Computed values

DFT-r2SCAN gives Sr2SnRuO6 (space group C2/m) a cell volume V (Z = 2) of 256.4 Å³.